| Compound | Symmetry | Functional | Thermal pressure at 300 K (a) [MPa/K] | Thermal pressure at 300 K (b) [MPa/K] | Thermal pressure at 300 K (c) [MPa/K] |
|---|---|---|---|---|---|
| Ga2SbAs | I-42d | r²SCAN+rVV10 | 1.2 | 1.2 | 1.2 |
| Bi<sub>3</sub>Se<sub>4</sub> | R-3m | r²SCAN+rVV10 | 1.6 | 1.6 | 1.9 |
| Ga<sub>2</sub>(SeO<sub>4</sub>)<sub>3</sub> | R-3 | r2SCAN meta-GGA | 1.4 | 1.4 | 0.99 |
| Ca<sub>3</sub>Al<sub>3</sub>SbSi<sub>2</sub>O<sub>14</sub> | P321 | r2SCAN meta-GGA | 2.5 | 2.5 | 2.7 |
| NbAs | I41md | r2SCAN meta-GGA | 3.5 | 3.5 | 3.0 |
| rhombohedral Bi | - | r²SCAN+rVV10 | 1.3 | 1.3 | 1.1 |
| CaNb2O6 | Pbcn | r2SCAN meta-GGA | 2.6 | 2.4 | 2.8 |
| C54 TiGe<sub>2</sub> | Fddd | r2SCAN meta-GGA | 4.2 | 4.1 | 5.2 |